* Cu$_2$MnSnSe$_3$S (Cm, monoclinic): DFT (r2SCAN) elastic stiffness constant C$_{46}$ -0.2 GPa
* orpiment (As$_2$S$_3$) (P2$_1$/c, monoclinic), for T = 300 K: r2SCAN+rVV10 median group velocity of heat-carrying phonons along the direction of lowest thermal conductivity 1.2 km/s, median heat-carrier lifetime in the least thermally conductive direction 17 ps
* Hf$_2$ZrNiPd$_3$As$_4$ (Pm, monoclinic): DFT (r2SCAN) Ni quadrupolar coupling constant C$_Q$ (absolute value) 15.8 MHz, highest zero-field quadrupole resonance frequency of the Ni nuclei 8.04 MHz
* orthorhombic CuTa2O6 (Pmmm), at 600 K: DFT (r2SCAN) frequency at which the normalised accumulated lattice thermal conductivity for 100 nm crystallites reaches 50% 78 cm-1, frequency at which the normalised accumulated lattice thermal conductivity for 100 nm crystallites reaches 90% 167 cm-1
* Cu$_2$ZnGeTeS$_3$ (Cm, monoclinic): DFT (r2SCAN) elastic shear modulus 33.2 GPa, modulus of elasticity in tension 86.5 GPa, Poisson's ratio (μ) 0.30, mass density 4.96 g/cm3, hydrostatic bulk modulus 72.9 GPa, universal elastic anisotropy index 0.83
* Zn$_3$WN$_4$ (I$\bar{4}$2m, tetragonal), p-type conduction: r2SCAN with spin–orbit coupling Seebeck coefficient S at T = 600 K and doping concentration 1e+18 cm⁻³ 767 μV K⁻¹, Seebeck coefficient S at T = 600 K and doping concentration 1e+19 cm⁻³ 568 μV K⁻¹, Seebeck coefficient S at T = 600 K and doping concentration 1e+20 cm⁻³ 371 μV K⁻¹, Seebeck coefficient S at T = 600 K and doping concentration 1e+21 cm⁻³ 183 μV K⁻¹
* NaF (100) (Fm$\bar{3}$m)/AlP (110) (F$\bar{4}$3m) stack: r2SCAN+rVV10 ideal work of separation 0.568 J m⁻², minimum atom–atom distance between film and substrate 1.78 Å, interface dipole -2.63 eV
* Sr4Hf3TiO12 (P-1): r2SCAN shifted to the HSE06 gap static refractive index n(0) 2.01, high-frequency dielectric constant ε$_∞$ 4.06, n at 589 nm 2.06, long-wavelength refractive-index anisotropy 0.014, birefringence Δn at 589 nm 0.015, ν$_d$ 33
* Mn$_3$Ge (Pm$\bar{3}$m, cubic), uniaxial strain ε = -1.5% along [001]: PET-OMat-S (machine-learned potential) atomic volume 12.2 A^3/atom
* CsCdP (Cmcm), (111) surface: DFT (r2SCAN) (remark: perhaps lowered by a distortion) surface energy σ 0.22 J m⁻²
* Mn$_2$AuGe (P4/mmm, tetragonal): hybrid DFT (HSE06) magnetization M 2.17 μB per atom
* K2ZrI4Cl2 (C2/m): hybrid DFT (HSE06) calculated E$_g$^dir 2.62 eV, calculated band-gap energy (incl. SOC) 2.55 eV, calculated SOC-corrected minimum direct gap 2.55 eV
* LiSrIn2Cl5 (Cmc21): r2SCAN+rVV10 Sr quadrupolar coupling constant C$_Q$ (absolute value) 26.5 MHz, highest zero-field quadrupole resonance frequency of the Sr nuclei 4.37 MHz
* Mg$_6$Pd$_2$Sn (Immm, orthorhombic): DFT (r2SCAN) maximum ρλ over the transport axes 21.9 ×10⁻¹⁶ Ω m²
* GaP/GaAs interface (substrate: GaAs$_{0.625}$P$_{0.375}$(001)): HSE06 with spin–orbit coupling electron barrier from the first layer into the second layer 0.000341 eV, hole barrier from the first layer into the second layer -0.447 eV, calculated band gap E$_g$ of the first layer 1.83 eV, calculated band gap E$_g$ of the second layer 1.39 eV
* ordered CsSnBr$_{0.5}$Cl$_{2.5}$ (Cm, monoclinic): DFT-LDA average electron effective mass 0.91 m₀
* TiTeSe (P3m1, trigonal): r2SCAN+rVV10 calculated band-gap energy (incl. SOC) 0.00 eV
* EuAu$_2$Si$_2$ (103) surface (I4/mmm, tetragonal), outermost layer Au, subsurface Si: DFT (r2SCAN) scalar surface stress ½ Tr f (positive if tensile) 0.3 N/m
* a-Ga$_{0.6}$Y$_{0.4}$O$_{1.5}$/GaN insulator-semiconductor interface: r2SCAN with hybrid band edges (remark: a learned potential made the glass) hole tunneling barrier 1.271 eV
* TbMnO3 (Pnma), at 600 K: r2SCAN+U lattice thermal conductivity 3.1 W/mK, κ$_{lat}$ without phonon-isotope scattering 3.2 W/mK, lattice thermal conductivity at a grain size of 100 nm 2.6 W/mK, lattice thermal diffusivity 0.93 mm²/s, constant-volume volumetric heat capacity ρc_v 3.40 MJ/(m³ K), anharmonic phonon line width in % of frequency (heat-capacity-weighted average) 4.1
* BaIn4 (I4/mmm): DFT (r2SCAN) (remark: without LO-TO splitting) top zone-centre optical mode 161 cm-1
* Zn2ScAlS5 (R3m), (0001) surface: r2SCAN+rVV10 surface energy σ 0.59 J m⁻²
* V$_3$Ga$_2$C (P4$_1$32, cubic): DFT (PBEsol) enthalpy of formation -0.46 eV per atom
* Ti$_4$Ir$_2$Zn$_3$ (C2/m, monoclinic): DFT (r2SCAN) (remark: elastically unstable) elastic stiffness constant C$_{46}$ 21.5 GPa
* PtSnO$_4$ (P2/m, monoclinic): DFT (r2SCAN) enthalpy of formation -1.22 eV per atom
* ordered In$_{0.875}$Al$_{0.125}$N (Cm, monoclinic), under 8 GPa pressure: DFT (r2SCAN) average electron effective mass 0.07 m₀
* delafossite PdCoO$_2$: hybrid DFT (HSE06) enthalpy of formation -1.08 eV per atom
* NaTl$_2$WF$_6$ (C2/m, monoclinic): r2SCAN+U E above hull 0.0 meV per atom, mass density 7.54 g/cm3
* C$_2$H$_{10}$GaN (C2/c, monoclinic): r2SCAN+rVV10 elastic stiffness constant C$_{11}$ 15.8 GPa, elastic stiffness constant C$_{12}$ 8.3 GPa, elastic stiffness constant C$_{13}$ 3.1 GPa, elastic stiffness constant C$_{22}$ 13.3 GPa, elastic stiffness constant C$_{23}$ 3.7 GPa, elastic stiffness constant C$_{33}$ 15.7 GPa
* MgAg$_6$Sb (P4/mmm, tetragonal), 121Sb Mössbauer spectroscopy: DFT (r2SCAN) chemical isomer shift of antimony with respect to InSb -1.35 mm/s, Sb quadrupole interaction eQV_zz 5.90 mm/s, electric field gradient V$_{zz}$ at Sb -13.5 ×10²¹ V/m², EFG asymmetry parameter η at the Sb site 0.00
* HfMnGe$_2$ (Pbam, orthorhombic): DFT (r2SCAN) DOS(E$_F$) (with SOC) 0.38 per eV per atom
* La$_3$Lu$_2$Ga$_3$O$_{12}$ (Ia$\bar{3}$d, cubic): DFT (r2SCAN) atomic volume 13.9 A^3/atom